Simulation summary

When GdGaO3(001) covered by PtCoO2(0001) is calculated with r2SCAN+rVV10, the d_min (film–substrate) is 1.98 Å and the interfacial dipole is 0.04 eV.

When VRhPt4 (space group Cmc2_1, orthorhombic) is calculated with r²SCAN, the shortest Pt–Pt distance is 2.65 Å, the NN V–Pt separation is 2.65 Å, the NN V–Rh separation is 2.65 Å and the NN Rh–Pt separation is 2.66 Å.

When Hf0.73Al0.27O1.865 glass is calculated with r2SCAN+rVV10 (remark: a learned potential made the glass), the mass per unit volume is 8.130 g/cm³, the elastic modulus (E) is 154.671 GPa, the average coordination number of the cations is 5.967, the average bond length is 2.044 Å and the energy of formation ΔEf is -3.598 eV per atom.

We ran r²SCAN on Mg8Cu2AlZn (space group P422, tetragonal) (remark: without LO-TO splitting) and found that its highest phonon wavenumber at q = 0 (without LO–TO splitting) is 310 cm⁻¹.